Compound; Space group; Method; Result
Au2Pt2Y5; Cmce, no. 64; DFT-r2SCAN; "Y 4d PDOS at E_F (states/eV/Y atom) 0.94; Pt 5d PDOS at E_F (states/eV/Pt atom) 0.11; Au 5d PDOS at E_F (states/eV/Au atom) 0.066"
Ga4Ni2RhY; R-3m, no. 166; DFT-r2SCAN; "Y 4d PDOS at E_F (states/eV/Y atom) 0.61; Ni 3d PDOS at E_F (states/eV/Ni atom) 0.49; Rh 4d PDOS at E_F (states/eV/Rh atom) 0.44; Ga 4s PDOS at E_F (states/eV/Ga atom) 0.042; Ga 4p PDOS at E_F (states/eV/Ga atom) 0.23"
Ag5Sr6Zn; Cmmm, no. 65; DFT-r2SCAN; "Sr 4d PDOS at E_F (states/eV/Sr atom) 1.06; Ag 4d PDOS at E_F (states/eV/Ag atom) 0.038; Zn 3d PDOS at E_F (states/eV/Zn atom) 0.006"
Pd2Y; Cmcm, no. 63; DFT-r2SCAN; "Y 4d PDOS at E_F (states/eV/Y atom) 0.53; Pd 4d PDOS at E_F (states/eV/Pd atom) 0.11"
Ge2Ni4Si2Y3; Immm, no. 71; DFT-r2SCAN; "Y 4d PDOS at E_F (states/eV/Y atom) 0.46; Ni 3d PDOS at E_F (states/eV/Ni atom) 0.47; Ge 4s PDOS at E_F (states/eV/Ge atom) 0.013; Ge 4p PDOS at E_F (states/eV/Ge atom) 0.33; Si 3p PDOS at E_F (states/eV/Si atom) 0.31"
O2Sb3Sr6; I4/mmm, no. 139; r²SCAN+rVV10; "Sr 4d PDOS at E_F (states/eV/Sr atom) 0.17; Sb 5s PDOS at E_F (states/eV/Sb atom) 0.003; Sb 5p PDOS at E_F (states/eV/Sb atom) 1.40; O 2p PDOS at E_F (states/eV/O atom) 0.080"
BaCa3Rh; Imm2; DFT-r2SCAN; "Ba 5d PDOS at E_F (states/eV/Ba atom) 0.73; Ca 3d PDOS at E_F (states/eV/Ca atom) 0.37; Rh 4d PDOS at E_F (states/eV/Rh atom) 0.16"
Ba8As2P3; Cmmm; r²SCAN+rVV10; "Ba 5d PDOS at E_F (states/eV/Ba atom) 0.22; As 4s PDOS at E_F (states/eV/As atom) 0.003; As 4p PDOS at E_F (states/eV/As atom) 0.073; P 3p PDOS at E_F (states/eV/P atom) 0.061"
Ba2S8U3; C2/m, no. 12; r²SCAN+rVV10; "Ba 5d PDOS at E_F (states/eV/Ba atom) 0.019; U 6d PDOS at E_F (states/eV/U atom) 0.11; U 5f PDOS at E_F (states/eV/U atom) 1.11; S 3p PDOS at E_F (states/eV/S atom) 0.030"
AuMg6Pt5; Cmmm, no. 65; DFT-r2SCAN; "Pt 5d PDOS at E_F (states/eV/Pt atom) 0.12; Au 5d PDOS at E_F (states/eV/Au atom) 0.056"
Ca3Ni2Ge7; Cmmm; DFT-r2SCAN; "Ca 3d PDOS at E_F (states/eV/Ca atom) 0.29; Ni 3d PDOS at E_F (states/eV/Ni atom) 0.51; Ge 4s PDOS at E_F (states/eV/Ge atom) 0.072; Ge 4p PDOS at E_F (states/eV/Ge atom) 0.40"
YbPt2Si; Pnma; DFT-r2SCAN; "Yb 5d PDOS at E_F (states/eV/Yb atom) 0.41; Yb 4f PDOS at E_F (states/eV/Yb atom) 3.98; Pt 5d PDOS at E_F (states/eV/Pt atom) 0.21; Si 3p PDOS at E_F (states/eV/Si atom) 0.27"
GdNi3; R-3m, no. 166; DFT-r2SCAN; "Gd 5d PDOS at E_F (states/eV/Gd atom) 0.40; Gd 4f PDOS at E_F (states/eV/Gd atom) 0.021; Ni 3d PDOS at E_F (states/eV/Ni atom) 0.65"
BGa2Pd8; C2/m, no. 12; DFT-r2SCAN; "Pd 4d PDOS at E_F (states/eV/Pd atom) 0.27; Ga 4s PDOS at E_F (states/eV/Ga atom) 0.090; Ga 4p PDOS at E_F (states/eV/Ga atom) 0.32; B 2p PDOS at E_F (states/eV/B atom) 0.31"
AuIr2La3Mg3; P-62m, no. 189; DFT-r2SCAN; "La 5d PDOS at E_F (states/eV/La atom) 1.03; La 4f PDOS at E_F (states/eV/La atom) 0.11; Ir 5d PDOS at E_F (states/eV/Ir atom) 0.31; Au 5d PDOS at E_F (states/eV/Au atom) 0.066"
Ba3GaO; Pm-3m, no. 221; r²SCAN+rVV10; "Ba 5d PDOS at E_F (states/eV/Ba atom) 0.57; Ga 4s PDOS at E_F (states/eV/Ga atom) 0.019; Ga 4p PDOS at E_F (states/eV/Ga atom) 1.52; O 2p PDOS at E_F (states/eV/O atom) 0.007"
GaIr5Ti4; P4/mmm, no. 123; DFT-r2SCAN; "Ti 3d PDOS at E_F (states/eV/Ti atom) 1.16; Ir 5d PDOS at E_F (states/eV/Ir atom) 0.34; Ga 4s PDOS at E_F (states/eV/Ga atom) 0.035; Ga 4p PDOS at E_F (states/eV/Ga atom) 0.075"
CaGa4NiPd2; R-3m, no. 166; DFT-r2SCAN; "Ca 3d PDOS at E_F (states/eV/Ca atom) 0.31; Ni 3d PDOS at E_F (states/eV/Ni atom) 0.45; Pd 4d PDOS at E_F (states/eV/Pd atom) 0.19; Ga 4s PDOS at E_F (states/eV/Ga atom) 0.053; Ga 4p PDOS at E_F (states/eV/Ga atom) 0.29"
B2Nb2Os; P4/mnc, no. 128; DFT-r2SCAN; "Nb 4d PDOS at E_F (states/eV/Nb atom) 0.66; Os 5d PDOS at E_F (states/eV/Os atom) 0.65; B 2p PDOS at E_F (states/eV/B atom) 0.096"
LaCo2Al5; Immm; DFT-r2SCAN; "La 5d PDOS at E_F (states/eV/La atom) 0.48; La 4f PDOS at E_F (states/eV/La atom) 0.096; Co 3d PDOS at E_F (states/eV/Co atom) 0.94; Al 3p PDOS at E_F (states/eV/Al atom) 0.27"
Mg7Ag2In; P3m1; DFT-r2SCAN; "Ag 4d PDOS at E_F (states/eV/Ag atom) 0.020; In 5s PDOS at E_F (states/eV/In atom) 0.041; In 5p PDOS at E_F (states/eV/In atom) 0.62"
CoFe2Si; P4mm, no. 99; DFT-r2SCAN; "Fe 3d PDOS at E_F (states/eV/Fe atom) 0.26; Co 3d PDOS at E_F (states/eV/Co atom) 0.24; Si 3p PDOS at E_F (states/eV/Si atom) 0.087"
Al5LaRu; P4/mmm, no. 123; DFT-r2SCAN; "La 5d PDOS at E_F (states/eV/La atom) 0.42; La 4f PDOS at E_F (states/eV/La atom) 0.071; Ru 4d PDOS at E_F (states/eV/Ru atom) 0.51; Al 3p PDOS at E_F (states/eV/Al atom) 0.22"
Cu14RhZn; Amm2, no. 38; DFT-r2SCAN; "Rh 4d PDOS at E_F (states/eV/Rh atom) 0.69; Cu 3d PDOS at E_F (states/eV/Cu atom) 0.13; Zn 3d PDOS at E_F (states/eV/Zn atom) 0.012"
Mn5Fe5Si6; Amm2; DFT-r2SCAN; "Mn 3d PDOS at E_F (states/eV/Mn atom) 0.53; Fe 3d PDOS at E_F (states/eV/Fe atom) 0.74; Si 3p PDOS at E_F (states/eV/Si atom) 0.14"
Er3CoSi3; C2/m; DFT-r2SCAN; "Er 5d PDOS at E_F (states/eV/Er atom) 0.77; Co 3d PDOS at E_F (states/eV/Co atom) 0.64; Si 3p PDOS at E_F (states/eV/Si atom) 0.22"
Ag9La3Zn2; Immm, no. 71; DFT-r2SCAN; "La 5d PDOS at E_F (states/eV/La atom) 1.20; La 4f PDOS at E_F (states/eV/La atom) 0.13; Ag 4d PDOS at E_F (states/eV/Ag atom) 0.037; Zn 3d PDOS at E_F (states/eV/Zn atom) 0.006"
Co3In4; R-3m, no. 166; DFT-r2SCAN; "Co 3d PDOS at E_F (states/eV/Co atom) 1.03; In 5s PDOS at E_F (states/eV/In atom) 0.033; In 5p PDOS at E_F (states/eV/In atom) 0.16"
Ca5In2Ga2; Cmce; DFT-r2SCAN; "Ca 3d PDOS at E_F (states/eV/Ca atom) 0.34; In 5s PDOS at E_F (states/eV/In atom) 0.036; In 5p PDOS at E_F (states/eV/In atom) 0.66; Ga 4s PDOS at E_F (states/eV/Ga atom) 0.011; Ga 4p PDOS at E_F (states/eV/Ga atom) 0.60"
AsB2GeTa4; P-6m2, no. 187; DFT-r2SCAN; "Ta 5d PDOS at E_F (states/eV/Ta atom) 0.62; Ge 4s PDOS at E_F (states/eV/Ge atom) 0.029; Ge 4p PDOS at E_F (states/eV/Ge atom) 0.48; B 2p PDOS at E_F (states/eV/B atom) 0.11; As 4s PDOS at E_F (states/eV/As atom) 0.017; As 4p PDOS at E_F (states/eV/As atom) 0.12"
IrLaY; C2/m, no. 12; DFT-r2SCAN; "La 5d PDOS at E_F (states/eV/La atom) 1.34; La 4f PDOS at E_F (states/eV/La atom) 0.075; Y 4d PDOS at E_F (states/eV/Y atom) 0.85; Ir 5d PDOS at E_F (states/eV/Ir atom) 0.31"
CuGa3Ti5; P6_3/mcm, no. 193; DFT-r2SCAN; "Ti 3d PDOS at E_F (states/eV/Ti atom) 1.10; Cu 3d PDOS at E_F (states/eV/Cu atom) 0.15; Ga 4s PDOS at E_F (states/eV/Ga atom) 0.008; Ga 4p PDOS at E_F (states/eV/Ga atom) 0.18"